Q: What does PBEsol give for In3NSb2 (space group P3m1)?
A: The conventional cell volume is 164.7 Å³, the number of formula units Z is 1 and the volume per atom is 27.45 Å³.

Q: What does PBE give for potassium palladium boride (KPd4B4) (space group I4/m)?
A: The conventional cell volume is 249.8 Å³, the number of formula units Z is 2 and the volume per atom is 13.88 Å³.

Q: What does r²SCAN+rVV10 give for barium silver gold iodide (Ba4AgAuI2) (space group P2/m)?
A: The conventional cell volume (Z = 1) is 331.1 Å³.

Task: estimate the MACE-MPA-0 (machine-learned potential) result for molybdenum iridium oxide (Mo3IrO8) (space group P2/m).
Answer: conventional cell volume (Z = 1) 142.9 Å³